Calculated properties

| compound | space group | theory | remark | result |
|---|---|---|---|---|
| α-cristobalite SiO2 | P41212 | non-SCC DFTB (tight binding) | - | cell volume 162.3 Å³; number of formula units Z 4 |
| PZT 50/50 | Pmm2, no. 25 | MACE-MPA-0 (machine-learned potential) | doubtful: it relaxed to a cell whose proportions differ from the given one's by over 8% | cell volume V 147.3 Å³; number of atoms in the cell 10 |
| K2Se | Pnma | HSE06 hybrid DFT | - | volume of the conventional unit cell 414.8 Å³; number of atoms in the cell 12 |
| Rb2TeO2F4 | I4/m | r²SCAN+D3(BJ) | - | cell volume 330.3 Å³; number of formula units Z 2 |
| magnesium osmium silicide (MgOs2Si2) | I4/mmm, no. 139 | r2SCAN meta-GGA | - | unit cell volume 158.9 Å³; number of atoms in the cell 10 |
| W3Pt intermetallic | Pm-3n, no. 223 | EAM (force field) | - | unit-cell volume 132.5 Å³; number of atoms in the cell 8; volume per atom 16.56 Å³ |
| potassium aluminum indium antimonide (K2AlInSb2) | Cm, no. 8 | mBEEF | - | unit-cell volume 418.2 Å³; number of atoms in the cell 12; volume per atom 34.85 Å³ |
| molybdenum platinum selenide (Mo3PtSe8) | R-3, no. 148 | DFT (PBEsol) | - | conventional cell volume (hexagonal axes) 688.9 Å³; number of atoms in the cell 36 |
| strontium lanthanum copper oxide (SrLaCuO4) | I4mm, no. 107 | DFT (PBE) | - | cell volume (Z = 2) 188.3 Å³ |
| BeCd4S2Te3 | Cm, no. 8 | r2SCAN meta-GGA | - | unit-cell volume (Z = 2) 572.2 Å³; volume per atom 28.61 Å³ |
| L12 TaCo3 | - | vdW-DF-cx | - | unit cell volume 46.44 Å³; number of formula units Z 1; volume per atom 11.61 Å³ |
| molybdenum | - | PW91 | - | unit-cell volume (2 atoms) 31.72 Å³; volume per atom 15.86 Å³ |
| Be2GeSiAs3P | P1, no. 1 | r2SCAN meta-GGA | - | conventional cell volume 150.2 Å³; number of formula units Z 1 |
| trizinc diantimonide | P-3m1, no. 164 | DFT-LDA | - | volume of the unit cell 102.9 Å³; number of formula units Z 1 |
| Fe4NiRh intermetallic | C2/m, no. 12 | r2SCAN meta-GGA | - | unit-cell volume (Z = 2) 147.1 Å³ |
| zirconium cobalt phosphide (ZrCo2P2) | P-3m1, no. 164 | HSE06 hybrid DFT | - | volume of the conventional unit cell (Z = 1) 68.12 Å³ |
| TaAlPt3 intermetallic | Cmcm, no. 63 | r²SCAN+SOC | - | unit-cell volume (20 atoms) 313.4 Å³ |
| gallium aluminum phosphide (Ga2AlP3) | P3m1, no. 156 | MACE-MPA-0+D3(BJ) (machine-learned potential) | - | unit cell volume 242.7 Å³; number of formula units Z 2 |
| magnesium titanium oxide (Mg2Ti3O8) | P4332, no. 212 | HSE06 hybrid DFT | - | conventional cell volume 595.4 Å³; number of atoms in the cell 52 |
| GaAl3As3Sb | Cm, no. 8 | MACE-MPA-0+D3(BJ) (machine-learned potential) | - | cell volume V 384.0 Å³; number of formula units Z 2 |
| zirconium tungsten silicide (ZrW3Si4) | Pmm2, no. 25 | PET-OMat-S (machine-learned potential) | doubtful: it relaxed to a cell whose proportions differ from the given one's by over 8% | cell volume V 127.5 Å³; number of formula units Z 1 |
| L12 Ni3Fe | Pm-3m | DFT (PBEsol) | - | volume of the unit cell 42.50 Å³; number of atoms in the cell 4; volume per atom 10.63 Å³ |
| Ti4CrC5 | R-3m | r2SCAN meta-GGA | - | unit cell volume (hexagonal axes) 295.2 Å³; number of formula units Z 3 |
| iodine chloride | Aem2, no. 39 | r²SCAN+D4 | - | cell volume V 278.8 Å³; number of formula units Z 4 |
| ruthenium palladium nickel silicide (RuPdNiSi6) | P3m1, no. 156 | MACE-MPA-0 (machine-learned potential) | - | volume of the unit cell 135.4 Å³; number of formula units Z 1; volume per atom 15.04 Å³ |
| SrLuZn2Ga2 | P-3m1 | DFT-LDA | - | unit cell volume (Z = 1) 121.7 Å³ |
| Cd7InP16 | P1 | r²SCANh | - | volume of the unit cell (Z = 2) 1123 Å³ |
| PrAgOSe | P4/nmm, no. 129 | HSE06 hybrid DFT | - | conventional cell volume (Z = 2) 158.5 Å³ |
| KBaCaTaO5 | P4/nmm, no. 129 | DFT (PBE) | - | unit cell volume 293.8 Å³; number of atoms in the cell 18; volume per atom 16.32 Å³ |
| ZrTiGeSi3 | C2, no. 5 | DFT (PBEsol) | - | unit-cell volume 185.7 Å³; number of formula units Z 2; volume per atom 15.47 Å³ |
| Ag4Cu3 intermetallic | C2/m, no. 12 | r²SCAN+D4 | - | unit cell volume 204.6 Å³; number of formula units Z 2 |
| alpha-Ga4GeO8 | - | r2SCAN meta-GGA | - | cell volume V (Z = 2) 284.2 Å³ |